DFT results

MgAg3Al (space group P21/c); DFT-r2SCAN; unit cell volume (20 atoms) 340.8 Å³; volume per atom 17.04 Å³
Ti2NbGe2 (space group P4/mbm); r2SCAN+D3(BJ); unit cell volume (10 atoms) 158.7 Å³; volume per atom 15.87 Å³
monoclinic GeAs; rev-vdW-DF2; unit cell volume (Z = 12) 568.8 Å³
Zr5Al3 (space group I4/mcm); DFT-PBEsol; unit cell volume 641.0 Å³; number of atoms in the cell 32; volume per atom 20.03 Å³